LaScZnIn (space group P4<sub>2</sub>/mmc); PET-OMat-S (machine-learned potential); conventional cell volume 203.9 Å³; number of formula units Z 2
Cd<sub>2</sub>Hg<sub>2</sub>ZnS<sub>5</sub> (space group Cm); DFT-LDA; volume of the unit cell 464.5 Å³; number of formula units Z 2